Computed values

orthorhombic Pd2FeGe3 [Pnma, no. 62], double counting: fixed, bands: r2scan, kelvin: 600 by r²SCAN+DMFT at 600 K with a fixed double counting => magnetic ions' share of the states at the poorer edge of the gap by DMFT, taken as 0 if there is no gap or a wide band sets it 0.00 %